Task: estimate the r²SCAN result for LiSiNO (space group R3m, #160).
Answer: electron effective mass 0.47 m_e

Task: estimate the r²SCAN result for PbCuF6 (space group P-1).
Answer: electron effective mass 1.70 m_e

Task: estimate the GGA-PBEsol result for Pb₅HgSSe₅ (space group R3, #146).
Answer: electron effective mass 0.46 m_e

Q: What does r²SCAN give for ordered GaSe₀.₇₅S₀.₂₅ (space group P6₃mc, #186) (uniaxial strain ε = -1.2% along [11̄00])?
A: The electron effective mass is 0.42 m_e.

Task: estimate the r2SCAN+U+rVV10 result for V3SeBr7 (space group Cm).
Answer: electron effective mass 12.00 m_e

Q: What does GAM give for Cs₃AsO₄ (space group P6₃, #173)?
A: The electron effective mass is 0.63 m_e.

Q: What does r2SCAN+U+rVV10 give for KHg₂FeCl₈ (potassium mercury iron chloride) (space group P1̄, #2)?
A: The electron effective mass is 50.00 m_e.

Task: estimate the r2SCAN+rVV10 result for Rb2NiCrSe4 (space group Fddd).
Answer: electron effective mass 21.00 m_e